According to r2SCAN, Al₂IrCo (P4/mmm) has a field gradient's asymmetry (Co) of 0.00, a field gradient Vzz (Al) of -0.11 ×10²¹ V/m² and a field gradient's asymmetry (Al) of 0.00.